Calculated properties

At the r2SCAN+U level, Sr5Ca3Mn4Fe4O24 (space group Cm) shows an occupation n_3d per Mn atom of 4.8, an occupied Mn 3d band center relative to the Fermi level of -4.10 eV, an occupation n_3d per Fe atom of 5.6, an occupied Fe 3d band center relative to the Fermi level of -5.87 eV, an occupation n_2p per O atom of 5.1 and an occupied O 2p band center relative to the Fermi level of -2.50 eV. According to r2SCAN, Cu2GaBSe4 (space group I-4) has an occupation n_4p per Se atom of 4.5 and a barycentre of the filled part of the Se 4p band referenced to the valence band edge Ev of -4.12 eV.